Co1 Si2 Th3 (space group Pnma) | PBEsol+DMFT at 600 K with a fixed double counting | magnetic ions' share of the states at the poorer edge of the gap by DMFT, taken as 0 if there is no gap or a wide band sets it: 0.00 %
Ga5 Mn1 V1 (space group P4/mbm), double counting: fixed, bands: pbesol, kelvin: 600 | PBEsol+DMFT at 600 K with a fixed double counting | magnetic ions' share of the states at the poorer edge of the gap by DMFT, taken as 0 if there is no gap or a wide band sets it: 0.00 % | mean lasting moment of the Mn atoms by DMFT: 2.43 μB
L12 Fe₃Pd | PBEsol+DMFT at 600 K with a fixed double counting | magnetic ions' share of the states at the poorer edge of the gap by DMFT, taken as 0 if there is no gap or a wide band sets it: 0.00 % | mean lasting moment of the Fe atoms by DMFT: 2.32 μB
CaV3O6 (space group C2), double counting: fixed, bands: r2scan, kelvin: 600 | r2SCAN+DMFT at 600 K with a fixed double counting | magnetic ions' share of the states at the poorer edge of the gap by DMFT, taken as 0 if there is no gap or a wide band sets it: 0.00 %
iron monosilicide (space group C2/m), double counting: fixed, bands: pbesol, kelvin: 600 | PBEsol+DMFT at 600 K with a fixed double counting | magnetic ions' share of the states at the poorer edge of the gap by DMFT, taken as 0 if there is no gap or a wide band sets it: 0.00 %
MnAl2 (space group I4/mmm), double counting: fixed, bands: pbesol, kelvin: 600 | PBEsol+DMFT at 600 K with a fixed double counting | magnetic ions' share of the states at the poorer edge of the gap by DMFT, taken as 0 if there is no gap or a wide band sets it: 0.00 % | mean lasting moment of the Mn atoms by DMFT: 1.48 μB
B1 Mn6 Si2 (space group P6̄2m), double counting: fixed, kelvin: 600 | r2SCAN+DMFT at 600 K with a fixed double counting | magnetic ions' share of the states at the poorer edge of the gap by DMFT, taken as 0 if there is no gap or a wide band sets it: 0.00 %
inverse spinel nickel ferrite (space group Imma) | PBEsol+DMFT at 600 K | magnetic ions' share of the states at the poorer edge of the gap by DMFT, taken as 0 if there is no gap or a wide band sets it: 35 %